DFT results

DFT-PBEsol predicts that Ta2W9As (P4/nmm) has a unit cell volume of 382.3 Å³, a number of formula units Z of 2 and a volume per atom of 15.93 Å³.